Calculated properties

- orthorhombic RhBaSb₂ (Cmcm, orthorhombic): r2SCAN+rVV10 shear modulus 31.6 GPa, Young's modulus E 82.4 GPa, Poisson's ratio 0.30, ρ_calc 7.44 g/cm³, K 68.9 GPa, A^U 0.10
- Ti4CN3 (P2/c), (10-1) surface, ending in Ti4CN3 over Ti4CN3: DFT (r2SCAN) surface energy per unit area 1.6 J/m^2
- K2VH2F8 (P21/c): r2SCAN+U Curie temperature 0.18 K, T_ord (mean field) 0.27 K, Weiss constant θ 0.27 K, magnon bandwidth 0.26 meV, spin-wave stiffness 0.63 meV Å², Aex 0.00 pJ/m
- C17H17BrO4 (P-1): r2SCAN+rVV10 electron effective mass mn* (density of states) 9.8 m_0, effective DOS Nc (T = 300 K) 7.7e+20 cm^-3, energy difference between the first and second conduction bands 0.02 eV, mh 22 m_0, valence band DOS mass 13 m_0, valence band effective density of states Nv at room temperature 1.2e+21 cm^-3
- CdZnTe₂(001) contacted by Ba: r2SCAN with HSE06 band edges (remark: this method failed a lab check: a barrier's change between two contacts on one III–V crystal; this method failed a lab check: a barrier's change between two nitrides or other such compounds on Si or Ge) Schottky barrier height for electrons -0.13 eV, Schottky barrier height for holes 1.60 eV
- tetragonal AlCuK₂F₆ (I4/mmm, tetragonal): r2SCAN+rVV10 ρ_calc 3.59 g/cm³, cohesion energy 4.57 eV per atom
- monoclinic InLiKCl₅ (C2/c, monoclinic): r2SCAN+rVV10 number of 3p electrons per potassium atom in filled states 6.0, DOS-weighted average of E − E_VBM over occupied K 3p states -10.95 eV, number of 5s electrons per indium atom in filled states 0.8, DOS-weighted average of E − E_VBM over occupied In 5s states -5.91 eV, number of 5p electrons per indium atom in filled states 1.4, number of 3p electrons per chlorine atom in filled states 5.6
- Ta2Pd9Ag (P4/mmm): DFT (r2SCAN) unscreened plasma frequency 3.08 eV, Fermi-surface rms average of vF 5.30 ×10⁵ m/s, product of resistivity and mean free path 30.0 ×10⁻¹⁶ Ω m², ħω_p,min 2.17 eV, maximum plasma energy ħω_p 3.45 eV, ρλ along the most favorable axis 24.0 ×10⁻¹⁶ Ω m²
- AgIn(SeO4)2 (R-3): DFT (r2SCAN) selenium electric field gradient (Vzz) -6.95 ×10²¹ V/m², ηQ(Se) 0.00
- orthorhombic As₂Te₃ (Pnma, orthorhombic): HSE06+D3 heat of formation 0.1 eV per atom; vs lab value: As2Te3 (C2/m): formation enthalpy = -9 kcal/mol (298 K)
- monoclinic Ag₂ICl₄ (C2/m, monoclinic): r2SCAN+rVV10 4d-projected local density of states at the Fermi level per eV per silver atom 0.86, 5p-projected local density of states at the Fermi level per eV per iodine atom 0.74, 3p-projected local density of states at the Fermi level per eV per chlorine atom 0.61
- CoAl(110)/Al-terminated Ti₂AlN(0001) (211 MAX structure) stack: r2SCAN+rVV10 interface separation energy 3.56 J/m^2, work of adhesion Wad (at most 2γ_metal) 3.56 J/m^2, wetting angle 71 degrees, vertical distance across the interface 2.06 Å
- orthorhombic AuRb₂SbS₄ (Pbcm, orthorhombic): r2SCAN+rVV10 E(VB) − E(VB−1) 0.00 eV
- monoclinic AgLaBaSe₃ (P2₁/m, monoclinic): PBE0 calculated VBM–CBM gap 2.6 eV
- InAsTe3 (R3m): hybrid DFT (HSE06) calculated VBM–CBM gap 0.4 eV
- tetragonal ordered CdTe₀.₅Se₀.₅ (I4̄2d, tetragonal), point defect Va_Te, in the growth environment that most promotes this defect: r2SCAN+rVV10 with HSE06 band edges (remark: further charges may be stable) defect formation energy at mid-gap 1.43 eV